According to DFT-r2SCAN, TmPdGe in Imm2 has a volume of the unit cell of 673.9 Å³ and a number of formula units Z of 12.
According to rigid-ion Morse (force field), scrutinyite-type SnO₂ has a volume of the unit cell (12 atoms) of 142.2 Å³.
According to r2SCAN+U, triclinic CaNiScO₄ in P-1 has a volume of the unit cell of 159.7 Å³ and a number of formula units Z of 2.
According to DFT-PBEsol, SrCaSb2N2 in Pm has a volume of the unit cell of 130.7 Å³ and a number of atoms in the cell of 6.
According to DFT-r2SCAN, orthorhombic Cs₂CaSe₂ in Ibam has a volume of the unit cell of 845.4 Å³ and a number of atoms in the cell of 20.
At the rev-vdW-DF2 level, monoclinic NiPS₃ in C2/m shows a volume of the unit cell (20 atoms) of 363.4 Å³.
At the DFT-r2SCAN level, CePd2Sn3 in Pbcm shows a volume of the unit cell (24 atoms) of 544.8 Å³ and a volume per atom of 22.70 Å³.
At the DFT-r2SCAN level, Ba6Sn2PbGe3 in C2 shows a volume of the unit cell (24 atoms) of 887.2 Å³.
According to rVV10, PdTe2 in P-3m1 has a volume of the unit cell (3 atoms) of 78.47 Å³ and a volume per atom of 26.16 Å³.
At the DFT-PBEsol level, hexagonal SrAg₂Al₃ in P6/mmm shows a volume of the unit cell of 118.7 Å³ and a number of formula units Z of 1.
According to SevenNet-l3i5 (machine-learned potential), trigonal ZrVN₂ in P-3m1 has a volume of the unit cell (4 atoms) of 43.29 Å³ and a volume per atom of 10.82 Å³.
According to MACE-MPA-0 (machine-learned potential), tetragonal La₄In₂O in I4/mmm has a volume of the unit cell (14 atoms) of 412.8 Å³.